Simulation summary

Formula	Method	Remark	Result
tetragonal NbAs (001)/t-ZrO2 (001) Schottky contact	r2SCAN+rVV10 with HSE06 band edges	this method failed a lab check: a barrier's change between two metals on one substrate	p-SBH 4.66 eV
VW gate on amorphous ZrO2	r2SCAN with HSE06 band edges	a learned potential made the glass; doubtful	p-SBH 4.008 eV
crystalline Os3Cu gate on amorphous HfO2, interfacial oxygen 2 nm⁻²	r2SCAN with HSE06 band edges	a learned potential made the glass; doubtful	p-SBH 2.995 eV
largely disordered PtTl gate on amorphous ZrO2, interfacial oxygen 2 nm⁻²	r2SCAN with HSE06 band edges	a learned potential made the glass; doubtful	p-SBH 2.712 eV
crystalline Ti3NbC4 gate on amorphous Al2O3	r2SCAN with HSE06 band edges	a learned potential made the glass; doubtful	p-SBH 3.875 eV
Fm-3m Al(111) on R-3m Bi2Se3(0001)	r2SCAN+rVV10 with HSE06 band edges	this method failed a lab check: a barrier's change between two metals on one substrate	p-SBH 1.20 eV
hexagonal NbB2 (10-11)/cubic CsPbBr3 (100) Schottky contact	r2SCAN+rVV10 with HSE06 band edges	this method failed a lab check: a barrier's change between two metals on one substrate	p-SBH 0.873 eV
GaV gate on amorphous HfO2	r2SCAN with HSE06 band edges	a learned potential made the glass; doubtful	p-SBH 4.011 eV
HfSiS–1L BiOCl interface	r2SCAN+rVV10 with HSE06 band edges	this method failed a lab check: a barrier's change between two contacts, against spectra	p-SBH 3.44 eV
crystalline W3TiN4 gate on amorphous HfSiO4, interfacial oxygen 2 nm⁻²	r2SCAN with HSE06 band edges	a learned potential made the glass; doubtful	p-SBH 4.339 eV
C49 ZrSi2 (010)/eulytine-type Bi4Ge3O12 (100) Schottky contact	r2SCAN+rVV10 with HSE06 band edges	this method failed a lab check: a barrier's change between two metals on one substrate	p-SBH 2.82 eV
rhombohedral Sb (0001)/cubic PbS (111) Schottky contact	r2SCAN+rVV10 with HSE06 band edges	this method failed a lab check: a barrier's change between two metals on one substrate	p-SBH 0.33 eV
largely disordered NiZr on amorphous HfO2 with 2 O/nm² between them	r2SCAN with HSE06 band edges	a learned potential made the glass; doubtful	p-SBH 4.333 eV
CoPb gate on amorphous Al2O3	r2SCAN with HSE06 band edges	a learned potential made the glass; doubtful	p-SBH 4.19 eV
Re3Zr gate on amorphous ZrO2	r2SCAN with HSE06 band edges	a learned potential made the glass; doubtful	p-SBH 3.998 eV
monolayer BiOI on Ni(111)	r2SCAN+rVV10 with HSE06 band edges	this method failed a lab check: a barrier's change between two contacts, against spectra	p-SBH 2.62 eV
Fm-3m Au(110) on R-3m TlBiS2(10-14)	r2SCAN+rVV10 with HSE06 band edges	this method failed a lab check: a barrier's change between two metals on one substrate	p-SBH 0.812 eV
4H-SiC with an amorphous Nb2Zr2O9 overlayer	r2SCAN with hybrid band edges	a learned potential made the glass	VBO (semiconductor − the insulator) 2.328 eV
GaN with an amorphous La0.6Si0.4O1.46N0.16 overlayer	r2SCAN with hybrid band edges	a learned potential made the glass	VBO (semiconductor − the insulator) 0.0270 eV
crystalline W3HfN4 gate on amorphous HfO2, interfacial oxygen 7 nm⁻²	r2SCAN with HSE06 band edges	a learned potential made the glass; doubtful	p-SBH 3.015 eV
Tl3Ti gate on amorphous HfSiO4	r2SCAN with HSE06 band edges	a learned potential made the glass; doubtful	p-SBH 4.805 eV
largely disordered Cd3Ru gate on amorphous ZrO2, interfacial oxygen 7 nm⁻²	r2SCAN with HSE06 band edges	a learned potential made the glass; doubtful	p-SBH 3.09 eV
largely disordered CaCd gate on amorphous ZrO2	r2SCAN with HSE06 band edges	a learned potential made the glass; doubtful	p-SBH 4.357 eV
amorphous Al0.8Zr0.2O1.37N0.15 on GaN	r2SCAN with hybrid band edges	a learned potential made the glass	VBO (semiconductor − the insulator) 0.868 eV